Simulation summary

Gd3FeO6 [Cmc2_1]
functional: r²SCAN+U
remark: without LO-TO splitting
highest-frequency Γ mode without LO–TO splitting: 656 cm^-1

BaBi2O4 [C2/m]
functional: r²SCAN+D3(BJ)
remark: without LO-TO splitting
highest-frequency Γ mode without LO–TO splitting: 665 cm^-1